Pm3̄m SrMg (110) grown on I4/mmm SrO₂ (001); r2SCAN+rVV10 (remark: this method failed a lab check: work of separation); work of interfacial separation 7.30 J/m2
I-4 ZnAl2Se4(100) on Cm InGa3N4(010) [wurtzite (11-20)]; r2SCAN+rVV10; work of interfacial separation 0.668 J/m2; d_min (film–substrate) 1.88 Å; interface dipole 0.456 eV
R3̄m MoB₂ (101̄4) grown on Pnma CaZrO₃ (001); r2SCAN+rVV10 (remark: this method failed a lab check: work of separation); work of interfacial separation 1.97 J/m2
R3̄m NaErS₂ (101̄4) grown on P4̄m2 Ga₂AsP (001) [zincblende (100)]; r2SCAN+rVV10; work of interfacial separation 0.922 J/m2; d_min (film–substrate) 2.47 Å; interface dipole -1.30 eV
Fd3̄m ZrMo₂ (100) grown on P6₃mc MgTe (112̄0); r2SCAN+rVV10 (remark: this method failed a lab check: work of separation); work of interfacial separation 1.98 J/m2
Fm3̄m PbSe (100) grown on P4/nmm CaHCl (001); r2SCAN+rVV10; work of interfacial separation 0.252 J/m2; d_min (film–substrate) 3.36 Å; interface dipole 0.0879 eV
Pm3̄m KMgF₃ (100) grown on P4/nmm BaHfN₂ (001); r2SCAN+rVV10; work of interfacial separation 2.13 J/m2; d_min (film–substrate) 2.11 Å; interface dipole 1.38 eV
Ibam V₆Si₅ (110) grown on Fm3̄m TiN (100); r2SCAN+rVV10; work of interfacial separation 2.14 J/m2; d_min (film–substrate) 1.87 Å; Φ(V₆Si₅) − Φ(TiN) 2.12 eV
Fd3̄m YNi₂ (110) grown on Ia3̄ Sc₂O₃ (110); r2SCAN+rVV10 (remark: this method failed a lab check: work of separation); work of interfacial separation 2.15 J/m2
TiN (001)/Mo₂N (100) stack; r2SCAN+rVV10; work of separation (WoS) 3.82 J/m2; contact angle (CA) 0 degrees; interface distance d_int 2.13 Å
La (001)/YF₃ (001) stack; r2SCAN+rVV10 (remark: this method failed a lab check: a work of adhesion's change between two substrates); work of separation (WoS) 1.02 J/m2; adhesion work (no more than twice the surface energy of the metal) 1.02 J/m2; contact angle (CA) 77.9 degrees
F-43m BAs(110) on P21/c As2Se3(010); r2SCAN+rVV10; work of interfacial separation 0.295 J/m2; d_min (film–substrate) 2.11 Å; interface dipole 0.631 eV
Fm-3m Rh(110) on F-43m CdTe(110); r2SCAN+rVV10 (remark: this method failed a lab check: work of separation); work of interfacial separation 2.31 J/m2
Ia3̄ Gd₂O₃ (110) grown on P3₁21 Te (101̄0); r2SCAN+rVV10; work of interfacial separation 0.525 J/m2; d_min (film–substrate) 2.07 Å; interface dipole -1.20 eV
I4/mmm Th₂N₂Te (101) grown on F4̄3m GaAs (111)B; r2SCAN+rVV10; work of interfacial separation 1.35 J/m2; d_min (film–substrate) 1.89 Å; interface dipole -2.65 eV
Pnma YAlO₃ (100) grown on P4₂/nmc HfO₂ (100); r2SCAN+rVV10; work of interfacial separation 2.26 J/m2; d_min (film–substrate) 2.13 Å; interface dipole -0.577 eV
I4/mcm Ir3Si(101) on Pnma YFeO3(110); r2SCAN+rVV10 (remark: this method failed a lab check: work of separation); work of interfacial separation 1.86 J/m2
Fm3̄m LiH (100) grown on I4/mmm Ba₂ZrO₄ (001); r2SCAN+rVV10; work of interfacial separation 0.619 J/m2; d_min (film–substrate) 1.95 Å; interface dipole 1.70 eV
Pnma IrSi(010) on Pm-3m ScF3(110); r2SCAN+rVV10 (remark: this method failed a lab check: work of separation); work of interfacial separation 0.935 J/m2
Cmcm Pd₃Te₂ (110) grown on P3̄m1 La₂O₃ (0001); r2SCAN+rVV10 (remark: this method failed a lab check: work of separation); work of interfacial separation 0.83 J/m2
I4/mcm CuAl₂ (110) grown on Cmc2₁ Cs₂S₃ (110); r2SCAN+rVV10 (remark: this method failed a lab check: work of separation); work of interfacial separation 0.67 J/m2
Pm3̄m LaMg (110) grown on I4₁/amd LuVO₄ (100); r2SCAN+rVV10 (remark: this method failed a lab check: work of separation); work of interfacial separation 1.60 J/m2
P6₃/mmc Cd (0001) grown on I4̄2d AgAlS₂ (110); r2SCAN+rVV10 (remark: this method failed a lab check: work of separation); work of interfacial separation 0.44 J/m2
P6₃/mmc Ti₂AlC (0001) grown on Pmc2₁ InGaN₂ (100) [wurtzite (11-20)]; r2SCAN+rVV10 (remark: this method failed a lab check: work of separation); work of interfacial separation 4.32 J/m2
R-3 Ba2BiSbO6(10-14) on C2/m SrBi2O4(100); r2SCAN+rVV10; work of interfacial separation 0.455 J/m2; d_min (film–substrate) 2.83 Å; interface dipole 0.555 eV
P63/mmc BN(0001) on F-43m AlSb(110); r2SCAN+rVV10; work of interfacial separation 0.22 J/m2; d_min (film–substrate) 3.59 Å; interface dipole -0.23 eV
Pm3̄m HfRu (100) grown on Pm3̄n Mo₃Si (100); r2SCAN+rVV10; work of interfacial separation 5.08 J/m2; d_min (film–substrate) 2.43 Å; Φ(HfRu) − Φ(Mo₃Si) -0.0997 eV
I4/mmm In (001) grown on Ia3̄ Lu₂O₃ (100); r2SCAN+rVV10 (remark: this method failed a lab check: work of separation); work of interfacial separation 1.49 J/m2
Im-3m Cs(100) on Fm-3m HfB12(111), fit 3; r2SCAN+rVV10; work of interfacial separation 1.11 J/m2; d_min (film–substrate) 2.96 Å; Φ(Cs) − Φ(HfB₁₂) -3.33 eV
R3̄m NaErS₂ (101̄4) grown on F4̄3m GaAs (110), coincidence cell 2; r2SCAN+rVV10; work of interfacial separation 0.532 J/m2; d_min (film–substrate) 2.48 Å; interface dipole -0.963 eV
Ru (0001)/NaF (110) stack; r2SCAN+rVV10 (remark: this method failed a lab check: a work of adhesion's change between two substrates); work of separation (WoS) 0.600 J/m2; adhesion work (no more than twice the surface energy of the metal) 0.604 J/m2; contact angle (CA) 144 degrees
P-3m1 Sb2Te(0001) on R-3m RbLaS2(0001); r2SCAN+rVV10 (remark: this method failed a lab check: work of separation); work of interfacial separation 0.22 J/m2